Simulation summary

| Compound | Symmetry | experimental value | Functional | Result |
|---|---|---|---|---|
| Na2LiAs2 | C2/m, monoclinic | - | r²SCAN | energy above hull 39 meV/atom; cohesive energy 2.46 eV/atom; states at Fermi level 0.33 per eV per atom; unenhanced Sommerfeld coefficient 3.85 mJ/(mol K²); density 3.13 g/cm³ |
| NbIr3 | Pm-3m | density = 18.8 g/cm³ (L12) | r²SCAN | energy above hull 9 meV/atom; cohesive energy 7.63 eV/atom; states at Fermi level 0.31 per eV per atom; unenhanced Sommerfeld coefficient 2.96 mJ/(mol K²); density 18.75 g/cm³; formation energy with spin-orbit coupling -0.670 eV/atom |
| HfCuAl | Imm2, orthorhombic | - | r²SCAN | energy above hull 56 meV/atom; cohesive energy 5.00 eV/atom; states at Fermi level 0.49 per eV per atom; unenhanced Sommerfeld coefficient 3.45 mJ/(mol K²); density 9.16 g/cm³; formation energy with spin-orbit coupling -0.385 eV/atom |
| Sc4GeC2As | P-6m2, hexagonal | - | r²SCAN | energy above hull 85 meV/atom; cohesive energy 5.63 eV/atom; states at Fermi level 0.19 per eV per atom; unenhanced Sommerfeld coefficient 3.52 mJ/(mol K²); density 4.42 g/cm³ |
| CsCl-type FeRh | - | - | r²SCAN | isochoric heat capacity (50 K) 10.4 J/(mol K); isochoric heat capacity (100 K) 29.4 J/(mol K); isochoric heat capacity (200 K) 43.0 J/(mol K); isochoric heat capacity (298 K) 46.6 J/(mol K); isochoric heat capacity (600 K) 49.0 J/(mol K); isochoric heat capacity (1000 K) 49.6 J/(mol K) |
| Co2Al5 with Fe on 2 of 8 Co sites | - | - | r²SCAN | volume change on forming from the elements -6.28 %; heat of formation -0.367 eV/atom; energy above competing phases -0.0079 eV/atom |
| RbBa2La18Cu32Au6 | R-3m | - | r2SCAN, harmonic, at constant volume | harmonic heat capacity at 298 K by r2SCAN 1434 J/(mol K) |
| Co4Ni3 | P63/m, hexagonal | - | PBEsol+DMFT | electronic heat capacity coefficient γ 114.73 mJ/(mol K²) |